| Formula | Symmetry | Functional | Result |
|---|---|---|---|
| tetragonal CuPYb | I41md | r2SCAN | volume of the unit cell 211.4 Å³; number of atoms in the cell 12 |
| tetragonal MgPd3Y2 | P4/mmm | OFR2 | conventional cell volume 115.2 Å³; number of formula units Z 1; volume per atom 19.19 Å³ |
| rhombohedral HgSeTeZn | R3m | PBEsol | unit-cell volume (hexagonal axes) 340.2 Å³; number of atoms in the cell 12; volume per atom 28.35 Å³ |
| orthorhombic AlAsInSb | Pmn21 | PBE | volume of the conventional unit cell 235.2 Å³; number of formula units Z 2 |
| trigonal As6BGa5 | P31m | PBEsol | unit-cell volume (Z = 1) 253.7 Å³; volume per atom 21.15 Å³ |
| tetragonal BaMo4N5 | P4/mmm | r2SCAN | unit cell volume (Z = 1) 134.4 Å³ |
| Zn4O3Se | I-42m | MACE-MPA-0 (machine-learned potential) | volume of the unit cell 233.6 Å³; number of atoms in the cell 16 |
| beta-yttrium fluorosulfide | - | HSE06 | conventional cell volume (Z = 4) 236.4 Å³; volume per atom 19.70 Å³ |
| ε-iron oxyhydroxide | Pmn21 | r2SCAN+rVV10 | cell volume (8 atoms) 65.20 Å³ |
| hexagonal FeSc6Te2 | P-62m | r2SCAN | volume of the unit cell 198.4 Å³; number of formula units Z 1; volume per atom 22.04 Å³ |
| trigonal EuP2Zn2 | P-3m1 | vdW-DF2 | unit cell volume (Z = 1) 109.5 Å³ |
| GaBiO4 | Cmmm | vdW-DF3-opt2 | conventional cell volume (12 atoms) 144.9 Å³ |